r2SCAN+SOC predicts that orthorhombic C3Si2Sn3 [Fmm2, orthorhombic] has a unit cell volume (Z = 4) of 564.2 Å³.